hexagonal In$_3$FeY$_3$Ge$_2$ (P$\bar{6}$2m, No. 189)
functional: DFT-r2SCAN
magnitude of C$_Q$(In): 254 MHz
highest ν$_{NQR}$(In): 42.3 MHz
EFG tensor eigenvalue V$_{zz}$ for Ge: -8.48 ×10²¹ V/m²
quadrupole asymmetry parameter for germanium: 0.00
magnitude of C$_Q$(Ge): 40.2 MHz
highest ν$_{NQR}$(Ge): 6.70 MHz

LaMgIrO6 (P312)
functional: DFT-r2SCAN
magnitude of C$_Q$(Mg): 1.35 MHz
highest ν$_{NQR}$(Mg): 0.405 MHz
EFG tensor eigenvalue V$_{zz}$ for O: 6.14 ×10²¹ V/m²
quadrupole asymmetry parameter for oxygen: 0.69
magnitude of C$_Q$(O): 3.80 MHz
highest ν$_{NQR}$(O): 1.06 MHz

tetragonal AlNbHf$_2$ (P4/mmm, No. 123)
functional: DFT-r2SCAN
magnitude of C$_Q$(Nb): 19.2 MHz
highest ν$_{NQR}$(Nb): 3.10 MHz
EFG tensor eigenvalue V$_{zz}$ for Al: -0.18 ×10²¹ V/m²
quadrupole asymmetry parameter for aluminum: 0.46
magnitude of C$_Q$(Al): 0.623 MHz
highest ν$_{NQR}$(Al): 0.180 MHz

monoclinic FeNiMgLaO$_6$ (Pc, No. 7)
functional: r²SCAN+U
magnitude of C$_Q$(Mg): 3.50 MHz
highest ν$_{NQR}$(Mg): 1.03 MHz
EFG tensor eigenvalue V$_{zz}$ for Ni: -0.89 ×10²¹ V/m²
quadrupole asymmetry parameter for nickel: 0.23
magnitude of C$_Q$(Ni): 3.50 MHz
highest ν$_{NQR}$(Ni): 1.77 MHz

SrAu6Ga (R-3m)
functional: DFT-r2SCAN
magnitude of C$_Q$(Ga): 65.5 MHz
highest ν$_{NQR}$(Ga): 32.8 MHz

cubic RuCrV$_6$ (Pm$\bar{3}$, No. 200)
functional: DFT-r2SCAN
magnitude of C$_Q$(Cr): 0.527 MHz
highest ν$_{NQR}$(Cr): 0.265 MHz
EFG tensor eigenvalue V$_{zz}$ for Ru: 0.60 ×10²¹ V/m²
quadrupole asymmetry parameter for ruthenium: 0.49
magnitude of C$_Q$(Ru): 6.68 MHz
highest ν$_{NQR}$(Ru): 1.92 MHz

tetragonal Ga$_3$CuPd$_4$Ba$_2$ (P$\bar{4}$m2, No. 115)
functional: DFT-r2SCAN
magnitude of C$_Q$(Cu): 9.01 MHz
highest ν$_{NQR}$(Cu): 4.50 MHz

monoclinic C$_{10}$H$_8$BrN (P2$_1$/c, No. 14)
functional: r²SCAN+rVV10
magnitude of C$_Q$(Br): 543 MHz
highest ν$_{NQR}$(Br): 272 MHz

CCo2InMn (P4/mmm, No. 123)
functional: DFT-r2SCAN
magnitude of C$_Q$(Co): 16.3 MHz
highest ν$_{NQR}$(Co): 3.19 MHz
EFG tensor eigenvalue V$_{zz}$ for In: 5.40 ×10²¹ V/m²
quadrupole asymmetry parameter for indium: 0.21
magnitude of C$_Q$(In): 101 MHz
highest ν$_{NQR}$(In): 16.7 MHz

orthorhombic GaCa$_4$N (Cmcm, No. 63)
functional: r²SCAN+rVV10
magnitude of C$_Q$(N): 0.395 MHz
highest ν$_{NQR}$(N): 0.349 MHz

tetragonal GaZn$_4$Pt$_3$Sr$_2$ (P$\bar{4}$m2, No. 115)
functional: DFT-r2SCAN
magnitude of C$_Q$(Ga): 8.31 MHz
highest ν$_{NQR}$(Ga): 4.16 MHz

InS (I4/mmm)
functional: DFT-r2SCAN
magnitude of C$_Q$(S): 4.34 MHz
highest ν$_{NQR}$(S): 2.17 MHz

tetragonal CoNb$_4$P (P4/mcc, No. 124)
functional: DFT-r2SCAN
magnitude of C$_Q$(Co): 14.1 MHz
highest ν$_{NQR}$(Co): 3.02 MHz
EFG tensor eigenvalue V$_{zz}$ for P: 7.78 ×10²¹ V/m²
quadrupole asymmetry parameter for phosphorus: 0.00

tetragonal Zn$_4$Cu$_2$La (I4/mmm, No. 139)
functional: DFT-r2SCAN
magnitude of C$_Q$(Cu): 9.72 MHz
highest ν$_{NQR}$(Cu): 4.86 MHz
EFG tensor eigenvalue V$_{zz}$ for Zn: 3.33 ×10²¹ V/m²
quadrupole asymmetry parameter for zinc: 0.37
magnitude of C$_Q$(Zn): 9.83 MHz
highest ν$_{NQR}$(Zn): 2.87 MHz

monoclinic Ag$_3$Ni$_2$La$_2$ (C2/m, No. 12)
functional: DFT-r2SCAN
magnitude of C$_Q$(Ni): 23.9 MHz
highest ν$_{NQR}$(Ni): 12.3 MHz

orthorhombic Ti$_2$Zn$_2$BaO$_7$ (Imm2, No. 44)
functional: DFT-r2SCAN
magnitude of C$_Q$(Zn): 10.9 MHz
highest ν$_{NQR}$(Zn): 3.09 MHz
EFG tensor eigenvalue V$_{zz}$ for Ti: 4.95 ×10²¹ V/m²
quadrupole asymmetry parameter for titanium: 0.66
magnitude of C$_Q$(Ti): 29.5 MHz
highest ν$_{NQR}$(Ti): 6.04 MHz

triclinic MnNa$_4$SbO$_6$ (P1, No. 1)
functional: r²SCAN+U
magnitude of C$_Q$(Sb): 89.4 MHz
highest ν$_{NQR}$(Sb): 26.4 MHz

BiGe2Te4 (Cmcm)
functional: r²SCAN+rVV10
magnitude of C$_Q$(Ge): 15.5 MHz
highest ν$_{NQR}$(Ge): 2.58 MHz

orthorhombic CrCo$_2$NaF$_8$ (Cmmm, No. 65)
functional: r²SCAN+U
magnitude of C$_Q$(Co): 97.5 MHz
highest ν$_{NQR}$(Co): 20.8 MHz
EFG tensor eigenvalue V$_{zz}$ for Cr: 2.83 ×10²¹ V/m²
quadrupole asymmetry parameter for chromium: 0.19
magnitude of C$_Q$(Cr): 10.3 MHz
highest ν$_{NQR}$(Cr): 5.17 MHz

tetragonal Pd$_2$NbHf$_3$ (P4/mmm, No. 123)
functional: DFT-r2SCAN
magnitude of C$_Q$(Pd): 101 MHz
highest ν$_{NQR}$(Pd): 30.3 MHz

hexagonal SnSeS (P6$_3$mc, No. 186)
functional: r²SCAN+rVV10
magnitude of C$_Q$(S): 9.90 MHz
highest ν$_{NQR}$(S): 4.95 MHz

MoSe4Br (P-1)
functional: r²SCAN+rVV10
magnitude of C$_Q$(Br): 214 MHz
highest ν$_{NQR}$(Br): 109 MHz

tetragonal GaAu$_6$Cu (I4/mmm, No. 139)
functional: DFT-r2SCAN
magnitude of C$_Q$(Ga): 2.88 MHz
highest ν$_{NQR}$(Ga): 1.44 MHz

SrAuIn (P-62m)
functional: DFT-r2SCAN
magnitude of C$_Q$(In): 37.5 MHz
highest ν$_{NQR}$(In): 6.18 MHz

tetragonal Al$_2$AsS$_4$ (P4/nnc, No. 126)
functional: DFT-r2SCAN
magnitude of C$_Q$(S): 8.80 MHz
highest ν$_{NQR}$(S): 4.90 MHz

LiVTeO6 (P-31c)
functional: DFT-r2SCAN
magnitude of C$_Q$(V): 1.94 MHz
highest ν$_{NQR}$(V): 0.415 MHz
EFG tensor eigenvalue V$_{zz}$ for Te: 2.21 ×10²¹ V/m²
quadrupole asymmetry parameter for tellurium: 0.00
EFG tensor eigenvalue V$_{zz}$ for O: 7.93 ×10²¹ V/m²
quadrupole asymmetry parameter for oxygen: 0.43

tetragonal GaZn$_2$Ir$_5$B$_2$ (P4/mbm, No. 127)
functional: DFT-r2SCAN
magnitude of C$_Q$(Ga): 17.1 MHz
highest ν$_{NQR}$(Ga): 8.57 MHz
EFG tensor eigenvalue V$_{zz}$ for B: 0.42 ×10²¹ V/m²
magnitude of C$_Q$(B): 0.408 MHz
highest ν$_{NQR}$(B): 0.205 MHz

triclinic CdC$_2$O$_2$N$_2$H$_6$I$_2$ (P$\bar{1}$, No. 2)
functional: r²SCAN+rVV10
magnitude of C$_Q$(O): 6.96 MHz
highest ν$_{NQR}$(O): 1.91 MHz
EFG tensor eigenvalue V$_{zz}$ for N: -5.51 ×10²¹ V/m²
quadrupole asymmetry parameter for nitrogen: 0.25
magnitude of C$_Q$(N): 2.72 MHz
highest ν$_{NQR}$(N): 2.22 MHz

Sc2Co3Ga4 (Fmmm)
functional: DFT-r2SCAN
magnitude of C$_Q$(Ga): 29.9 MHz
highest ν$_{NQR}$(Ga): 16.4 MHz

hexagonal SnCuLu (P6$_3$/mmc, No. 194)
functional: DFT-r2SCAN
magnitude of C$_Q$(Cu): 15.6 MHz
highest ν$_{NQR}$(Cu): 7.79 MHz
EFG tensor eigenvalue V$_{zz}$ for Sn: 5.03 ×10²¹ V/m²
quadrupole asymmetry parameter for tin: 0.00

Sc2CoZn3 (R-3m)
functional: DFT-r2SCAN
magnitude of C$_Q$(Co): 23.5 MHz
highest ν$_{NQR}$(Co): 5.03 MHz
EFG tensor eigenvalue V$_{zz}$ for Zn: -3.74 ×10²¹ V/m²
quadrupole asymmetry parameter for zinc: 0.39
magnitude of C$_Q$(Zn): 11.0 MHz
highest ν$_{NQR}$(Zn): 3.22 MHz

triclinic Hg$_2$Tl$_2$Se$_2$S (P$\bar{1}$, No. 2)
functional: r²SCAN+rVV10
magnitude of C$_Q$(S): 19.2 MHz
highest ν$_{NQR}$(S): 9.69 MHz